Simulation summary

| crystal | symmetry | case | theory | remark | result |
|---|---|---|---|---|---|
| WVGe₂Si₂ | Cm, No. 8 | - | DFT-r2SCAN | - | density of states within about 0.2 eV of the Fermi level 0.332 states/eV per atom; Drude plasma energy (mean over directions) 3.715 eV; resistivity times mean free path, ρλ (mean over directions) 17.24 10⁻¹⁶ Ω m² |
| Ni₂Si (dinickel silicide) | Fm3̄m, No. 225 | (111) surface plane, 12.1 Å film | vdW-DF3-opt1 | - | density of states within about 0.2 eV of the Fermi level 0.471 states/eV per atom |
| intermetallic Y₂AlAg | Fm3̄m, No. 225 | - | DFT-HSE06 | - | density of states within about 0.2 eV of the Fermi level 0.489 states/eV per atom; mean Fermi velocity 4.218 10⁵ m/s |
| L12 CrNi₃ | Pm3̄m, No. 221 | +2% uniaxial strain along [001] | LAK | - | density of states within about 0.2 eV of the Fermi level 0.984 states/eV per atom; mean Fermi velocity 2.290 10⁵ m/s; spin polarisation near the Fermi level 50.73 %; largest spin moment on one atom 2.776 μB |
| intermetallic RhPtPd₂Ga₂ | Pmc2₁, No. 26 | (110) surface plane, 3.6 Å film | DFT-PBEsol | - | density of states within about 0.2 eV of the Fermi level 0.824 states/eV per atom |
| calcium platinum arsenide CaPtAs | P6̄m2, No. 187 | on the lattice of LaPtAs | vdW-DF2 | - | density of states within about 0.2 eV of the Fermi level 0.549 states/eV per atom; mean Fermi velocity 4.938 10⁵ m/s; Drude plasma energy (mean over directions) 4.128 eV; Drude plasma energy (in the basal plane) 4.485 eV; Drude plasma energy (along c) 3.301 eV; resistivity times mean free path, ρλ (mean over directions) 16.72 10⁻¹⁶ Ω m² |
| TaWMo4CuIr | Pmm2 | +1% biaxial strain in the (010) plane | r2SCAN+SOC | doubtful: the average over energy may be far from the value at the Fermi level itself, and can even change the other way | density of states within about 0.2 eV of the Fermi level 1.035 states/eV per atom |
| intermetallic FeIn | Pm3̄m, No. 221 | - | PBEsol+SOC | - | density of states within about 0.2 eV of the Fermi level 1.334 states/eV per atom; largest spin moment on one atom 2.244 μB; largest orbital moment on one atom, in size 0.117 μB |
| intermetallic Ag₃Ga₂ | P3̄m1, No. 164 | - | WC | - | density of states within about 0.2 eV of the Fermi level 0.256 states/eV per atom |
| intermetallic La₃CoSn | Pm3̄m, No. 221 | +0.8% biaxial strain in the (111) plane | DFT-PBEsol | - | density of states within about 0.2 eV of the Fermi level 0.768 states/eV per atom; energy relative to the unstrained cell 1.210 meV/atom; mean in-plane stress, positive in tension 0.859 GPa |
| intermetallic YNi₄Cd | F4̄3m, No. 216 | -1% biaxial strain in the (001) plane | SCAN+rVV10 | - | density of states within about 0.2 eV of the Fermi level 0.639 states/eV per atom |
| hafnium copper silicide HfCuSi₂ | P4/nmm, No. 129 | -1.2% biaxial strain in the (001) plane | MGGAC | - | density of states within about 0.2 eV of the Fermi level 0.355 states/eV per atom |
| indium aluminum gallium sulfide In₂AlGaS₄ | I4̄2m, No. 121 | - | DFT-r2SCAN | - | density of states within about 0.2 eV of the Fermi level 0.038 states/eV per atom |
| intermetallic MgRuGa | Pmmm, No. 47 | +0.8% biaxial strain in the (100) plane | vdW-DF-C09 | - | density of states within about 0.2 eV of the Fermi level 0.636 states/eV per atom; mean Fermi velocity 4.299 10⁵ m/s; energy relative to the unstrained cell 1.300 meV/atom; mean in-plane stress, positive in tension 1.121 GPa |
| iridium copper nitride Ir₃CuN | Pm3̄m, No. 221 | - | rSCAN | - | density of states within about 0.2 eV of the Fermi level 0.636 states/eV per atom |
| Zr₂C (dizirconium carbide) | P3̄m1, No. 164 | - | r2SCAN+D3(BJ)-ATM | - | density of states within about 0.2 eV of the Fermi level 0.599 states/eV per atom; mean Fermi velocity 3.301 10⁵ m/s |
| intermetallic SrNiCu₂ | R3m, No. 160 | (112̄0) surface plane, 8.2 Å film | MS1 | - | density of states within about 0.2 eV of the Fermi level 0.464 states/eV per atom |
| intermetallic Au₃In₂Bi₂ | C2/m, No. 12 | (001) surface plane, 17.2 Å film | DFT-r2SCAN | - | density of states within about 0.2 eV of the Fermi level 0.344 states/eV per atom |
| intermetallic IrPt₂Al₂ | P3̄m1, No. 164 | at 5 GPa | DFT-r2SCAN | - | density of states within about 0.2 eV of the Fermi level 0.223 states/eV per atom |
| Hf₃CO₂ | Immm, No. 71 | - | DFT-PBEsol | - | density of states within about 0.2 eV of the Fermi level 0.318 states/eV per atom |
| titanium tantalum nickel germanide TiTaNiGe₅ | P4/mmm, No. 123 | - | WC | - | density of states within about 0.2 eV of the Fermi level 0.576 states/eV per atom |
| lutetium cobalt germanide LuCo₂Ge₂ | I4/mmm, No. 139 | -3% uniaxial strain along [001] | DFT (LDA) | - | density of states within about 0.2 eV of the Fermi level 0.724 states/eV per atom; energy relative to the unstrained cell 6.811 meV/atom; uniaxial stress, positive in tension -4.771 GPa |
| hafnium palladium silicide HfPdSi₂ | Pmc2₁, No. 26 | (010) surface plane, 13.9 Å film | DFT (LDA) | - | density of states within about 0.2 eV of the Fermi level 0.625 states/eV per atom |
| intermetallic BaAg₂InSn | I4̄m2, No. 119 | - | DFT-r2SCAN | - | density of states within about 0.2 eV of the Fermi level 0.504 states/eV per atom; Drude plasma energy (mean over directions) 5.282 eV; Drude plasma energy (in the basal plane) 5.917 eV; Drude plasma energy (along c) 3.695 eV; resistivity times mean free path, ρλ (mean over directions) 13.77 10⁻¹⁶ Ω m²; resistivity times mean free path, ρλ (in the basal plane) 11.12 10⁻¹⁶ Ω m² |